DFT results

monoclinic Yb4Mn2Sn5 (C2/m)
functional: r2SCAN
absolute local spin moment on Mn including SOC: 4.03 Bohr magnetons

monoclinic FeCo2Pt6 (C2/m)
functional: r2SCAN
absolute local spin moment on Fe including SOC: 3.42 Bohr magnetons
absolute local spin moment on Co including SOC: 2.20 Bohr magnetons
total spin mag. moment incl. SO coupling: 9.28 μB per formula unit